monoclinic Al1 Ga4 In1 P4 Sb2 (C2); r²SCAN; unit cell volume (24 atoms): 571.9 Å³
RbKAl2Ge2 (P4mm); r²SCAN; unit cell volume (6 atoms): 160.2 Å³; volume per atom: 26.70 Å³
trigonal Bi1 Si1 Te3 (P-31m); HSE06+D3; unit cell volume (Z = 2): 310.0 Å³; volume per atom: 31.00 Å³
Pb3SnTi2O9 (P4mm); mBEEF; unit cell volume (Z = 1): 213.6 Å³
orthorhombic ordered W0.75Mo0.25O2 (Imm2); PET-MAD-S 1.6+D3(BJ) (machine-learned potential); unit cell volume (24 atoms): 281.8 Å³; volume per atom: 11.74 Å³
Cu2ZnGaSi2P3S3 (P31); r²SCAN+rVV10; unit cell volume: 656.3 Å³; number of formula units Z: 3
tetragonal Co2 Pa1 Si2 (I4/mmm); r²SCAN; unit cell volume: 435.0 Å³; number of formula units Z: 6
tetragonal Cu2 Ga2 Sr1 (P4/nmm); MACE-MPA-0 (machine-learned potential); unit cell volume (Z = 2): 193.9 Å³
monoclinic Fe1 K4 Te3 (Cc); r²SCAN; unit cell volume (Z = 20): 6322 Å³
SnSiO4 (P-3m1); PET-OMAD-S (machine-learned potential); unit cell volume (12 atoms): 263.4 Å³
triclinic Fe5 Na4 O10 (P-1); r²SCAN+U; unit cell volume: 210.9 Å³; number of formula units Z: 1
hexagonal Cu2 Sn1 Ta1 Te5 (P63mc); r²SCAN+rVV10; unit cell volume: 491.2 Å³; number of formula units Z: 2; volume per atom: 27.29 Å³
monoclinic La3 Ru2 Zn4 (C2/m); GGA-PBEsol; unit cell volume: 380.2 Å³; number of atoms in the cell: 18
CsNbS2 (P-6m2); PET-MAD-S 1.6 (machine-learned potential); unit cell volume (Z = 1): 90.49 Å³
MgPt2ZnSn2 (P-4m2); r²SCAN+rVV10; unit cell volume: 119.5 Å³; number of formula units Z: 1
orthorhombic Al3 N5 Ni1 Si1 (Pmna); r²SCAN; unit cell volume: 402.8 Å³; number of formula units Z: 4
rhombohedral C1 N1 Nb1 V1 (R3m); GGA-PBE; unit cell volume (hexagonal axes): 120.7 Å³; number of atoms in the cell: 12
trigonal Lu2 S2 Te1 (P-3m1); GGA-PBEsol; unit cell volume: 121.8 Å³; number of formula units Z: 1
tetragonal Nb1 Ti1 (P4/nmm); PET-OMat-S (machine-learned potential); unit cell volume: 71.15 Å³; number of atoms in the cell: 4
TiW (P4/mmm); EAM (force field); unit cell volume: 33.14 Å³; number of formula units Z: 1
rhombohedral B1 N2 Sc1 (R-3m); PET-OMat-S (machine-learned potential); unit cell volume (hexagonal axes, Z = 3): 100.7 Å³
rhombohedral Co1 In1 La1 O5 (R3); r²SCAN+U; unit cell volume (hexagonal axes, Z = 12): 1155 Å³
tetragonal La3 Zn2 (I4/mmm); r²SCAN; unit cell volume: 286.8 Å³; number of formula units Z: 2
MoWTl2O8 (Immm); AM05; unit cell volume: 333.6 Å³; number of formula units Z: 2